Calculated properties

Gd2Si2O7 (space group Pnma) | Boltzmann equation in r2SCAN (remark: without scattering by spins) | ratio of largest to smallest principal lattice thermal conductivity at 300 K from the phonon Boltzmann equation at the r²SCAN level: 1.34 | smallest principal value of the lattice thermal conductivity tensor at 300 K calculated with the r²SCAN functional: 4.11 W/(m·K) | average κ_L at 300 K (BTE, r2SCAN): 4.76 W/(m·K)